Simulation summary

CrTeS4 in P2/m, no. 10, evaluated at temperature T = 600 K by r2SCAN+rVV10 => median phonon group velocity (heat-carrying modes, minimum-κ direction) 1.5 km/s, median phonon scattering time for heat-carrying modes in the direction of poorest heat conduction 32 ps
NiBr2 in R-3m, no. 166, evaluated at temperature T = 300 K by r2SCAN+U+rVV10 => median phonon group velocity (heat-carrying modes, minimum-κ direction) 1.2 km/s, median phonon scattering time for heat-carrying modes in the direction of poorest heat conduction 27 ps
AgMgRhF6 in P-31c, at 300 K by r²SCAN => median phonon group velocity (heat-carrying modes, minimum-κ direction) 1.2 km/s, median phonon scattering time for heat-carrying modes in the direction of poorest heat conduction 5.4 ps
AgP15 in P-1, no. 2, evaluated at temperature T = 300 K by r2SCAN+rVV10 => median phonon group velocity (heat-carrying modes, minimum-κ direction) 1.4 km/s, median phonon scattering time for heat-carrying modes in the direction of poorest heat conduction 23 ps
InCa3P3 in Pnma, no. 62, evaluated at temperature T = 300 K by r²SCAN => median phonon group velocity (heat-carrying modes, minimum-κ direction) 1.8 km/s, median phonon scattering time for heat-carrying modes in the direction of poorest heat conduction 13 ps
KVOF3 in Pnma, at 300 K by r2SCAN+U => median group velocity v_g of the heat carriers in the direction of maximum thermal conductivity 2.3 km/s, median lifetime of phonons carrying heat along the best-conducting direction 1.5 ps
La2NHTe in I-4m2, no. 119, evaluated at temperature T = 600 K by r²SCAN => median group velocity v_g of the heat carriers in the direction of maximum thermal conductivity 1.5 km/s, median lifetime of phonons carrying heat along the best-conducting direction 5.1 ps
Sb4Te3 in R-3m, no. 166, evaluated at temperature T = 300 K by r2SCAN+rVV10 => median phonon group velocity (heat-carrying modes, minimum-κ direction) 0.63 km/s, median phonon scattering time for heat-carrying modes in the direction of poorest heat conduction 11 ps
Cs2La2CeS6 in C2/m, at 300 K by r2SCAN+rVV10 => median group velocity v_g of the heat carriers in the direction of maximum thermal conductivity 1.6 km/s, median lifetime of phonons carrying heat along the best-conducting direction 7.0 ps
Ga2Mg2Te2S3 in P-3m1, no. 164, evaluated at temperature T = 300 K by r2SCAN+rVV10 => median group velocity v_g of the heat carriers in the direction of maximum thermal conductivity 1.9 km/s, median lifetime of phonons carrying heat along the best-conducting direction 15 ps
alpha-LiGaO2 in R-3m, at 300 K by r²SCAN => median phonon group velocity (heat-carrying modes, minimum-κ direction) 3.2 km/s, median phonon scattering time for heat-carrying modes in the direction of poorest heat conduction 7.6 ps
SrTeO4 in Pbcn, no. 60, evaluated at temperature T = 300 K by r²SCAN => median group velocity v_g of the heat carriers in the direction of maximum thermal conductivity 1.9 km/s, median lifetime of phonons carrying heat along the best-conducting direction 7.2 ps
TiOBr in Pmmn, no. 59, evaluated at temperature T = 300 K by r2SCAN+U+rVV10 => median group velocity v_g of the heat carriers in the direction of maximum thermal conductivity 2.8 km/s, median lifetime of phonons carrying heat along the best-conducting direction 5.8 ps
Rb2Ni(H2P2O7)2·2H2O in P-1, no. 2, evaluated at temperature T = 300 K by r2SCAN+U => median v_g of heat-carrying phonons 2.1 km/s
L-SbOF in Pnma, no. 62, evaluated at temperature T = 300 K by r2SCAN+rVV10 => median group velocity v_g of the heat carriers in the direction of maximum thermal conductivity 2.3 km/s, median lifetime of phonons carrying heat along the best-conducting direction 2.1 ps
ErSeO3Cl in Pnma, no. 62, evaluated at temperature T = 600 K by r²SCAN => median phonon group velocity (heat-carrying modes, minimum-κ direction) 1.5 km/s, median phonon scattering time for heat-carrying modes in the direction of poorest heat conduction 3.5 ps